Computed values

| formula | space group | functional | result |
|---|---|---|---|
| SrZnNi(PO4)2 | No. 2 | r²SCAN+U shifted to the HSE06 gap | refractive index for 589 nm light polarised at an angle of 18° to the b-axis 1.70; n(589 nm) at 16° from c 1.72; refractive index at 589 nm for light polarized at 33° to a 1.73 |
| SrPtIrO6 | No. 149 | r²SCAN shifted to the HSE06 gap | n_⊥c (λ = 589 nm) 4.32; refractive index at 589 nm for light polarized along c 2.14 |
| beta2-Na2UF6 | - | r²SCAN+U shifted to the HSE06 gap | n_⊥c (λ = 589 nm) 1.54; refractive index at 589 nm for light polarized along c 1.55 |
| Li6PuO6 | No. 166 | r²SCAN shifted to the HSE06 gap | n_⊥c (λ = 589 nm) 1.90; refractive index at 589 nm for light polarized along c 1.79 |
| C28H46Li2N4 | No. 2 | r²SCAN+rVV10 shifted to the HSE06 gap | refractive index for 589 nm light polarised at an angle of 26° to the b-axis 1.63; refractive index at 589 nm for light polarized at 51° to a 1.80; n(589 nm) at 39° from c 2.65 |
| K2TeF6 | No. 136 | r²SCAN shifted to the HSE06 gap | n_⊥c (λ = 589 nm) 1.53; refractive index at 589 nm for light polarized along c 1.54 |
| NaPbIF2 | No. 63 | r²SCAN shifted to the HSE06 gap | index of refraction along a at a wavelength of 589 nm 2.11; refractive index along the b axis at 589 nm 1.99; refractive index at 589 nm for light polarized along c 2.08 |
| Fr2NaGa3F12 | No. 166 | r²SCAN shifted to the HSE06 gap | n_⊥c (λ = 589 nm) 1.48; refractive index at 589 nm for light polarized along c 1.49 |